When monoclinic Ba2BiTaO6 is calculated with MACE-MPA-0 (machine-learned potential), the unit cell volume is 326.3 Å³, the number of formula units Z is 2 and the volume per atom is 16.32 Å³.
We ran DFT-HSE06 on ZnCdSi2P3As [P1] and found that its volume of the unit cell is 166.3 Å³ and its number of atoms in the cell is 8.
When ZrFe6SiGe5 [P-6m2] is calculated with DFT-PBEsol, the conventional cell volume (Z = 1) is 168.0 Å³.
We ran DFT-r2SCAN on Au2NbVS4 [P-6m2] and found that its volume of the conventional unit cell (Z = 1) is 145.0 Å³.
When Cu2In2TeS3 [C2] is calculated with DFT-r2SCAN, the unit cell volume is 372.0 Å³, the number of formula units Z is 2 and the volume per atom is 23.25 Å³.
When Li5PO5 [C2/m] is calculated with DFT-r2SCAN, the volume of the unit cell (22 atoms) is 174.6 Å³ and the volume per atom is 7.936 Å³.
We ran r2SCAN0 on K2Hf3O6(O2) [P-1] and found that its unit-cell volume is 399.6 Å³ and its number of formula units Z is 2.
We ran DFT (LDA) on Sc3C [R-3c] and found that its conventional cell volume (hexagonal axes) is 430.2 Å³ and its number of atoms in the cell is 24.
We ran DFT-HSE06 on SrB2C2 [I4/mcm] and found that its unit cell volume (20 atoms) is 236.7 Å³ and its volume per atom is 11.83 Å³.
When gadolinium orthogallate [C2/m] is calculated with HISS, the cell volume V is 254.2 Å³ and the number of atoms in the cell is 20.
When Sr2CuF8 [C2/m] is calculated with SevenNet-0 (machine-learned potential), the unit cell volume is 341.0 Å³ and the number of formula units Z is 2.
We ran DFT-HSE06 on titanium diselenide [Pnma] (remark: doubtful: it relaxed to a cell whose proportions differ from the given one's by over 8%) and found that its cell volume is 225.6 Å³ and its number of atoms in the cell is 12.
When Ag2CdGeTeS3 [P1] is calculated with DFT-PBEsol, the unit-cell volume is 193.6 Å³, the number of formula units Z is 1 and the volume per atom is 24.20 Å³.
When Rb3BaSbTe [P-6m2] is calculated with r2SCAN+rVV10, the volume of the unit cell is 242.2 Å³ and the number of atoms in the cell is 6.
We ran DFT (LDA) on CaAl2C2 [P-3m1] and found that its cell volume V (Z = 1) is 62.64 Å³ and its volume per atom is 12.53 Å³.
When Ta2RhCo [P4/mmm] is calculated with DFT (LDA), the volume of the conventional unit cell (Z = 1) is 56.63 Å³.